DFT results

Within r2SCAN+U, CuO2Y [C2/m] is found to have a calculated direct band gap of 3.08 eV.
lithium metatantalate [Pnma] was studied in HSE06, where its calculated direct band gap equals 4.27 eV, its calculated E_g^SOC equals 4.27 eV and its calculated lowest direct bandgap including spin-orbit interaction equals 4.27 eV. In experiments on LiTaO3 (R3c), the smallest direct gap is 4.9 eV (298 K) and the band gap is 4.7 eV.
Mg4N4Ti [P-1] was studied in r2SCANh, where its calculated direct band gap equals 3.01 eV, its theoretical density equals 3.15 g/cm3 and its signed distance to the hull of all other phases (positive above) equals 35 meV atom⁻¹.
Within HSE06, Ca2InO6Os [P2_1/c] is found to have a calculated direct band gap of 2.42 eV.
Within HISS, karrooite (magnesium dititanate) [Cmcm] (on the r2SCAN structure) is found to have a calculated direct band gap of 5.34 eV. In the lab, MgTi2O5 (Cmcm) shows a band gap of 3.4 eV (pseudobrookite).
Within HSE06, dimagnesium tricarbide [Pnnm] is found to have a calculated direct band gap of 3.52 eV and a calculated E_g^SOC of 2.42 eV.
Within HSE06, rocksalt cobalt monoxide [Fm-3m] is found to have a calculated direct band gap of 4.24 eV.
CaMgO6Te2 [C2/c] was studied in HSE06, where its calculated direct band gap equals 4.55 eV, its calculated E_g^SOC equals 4.40 eV and its calculated lowest direct bandgap including spin-orbit interaction equals 4.54 eV.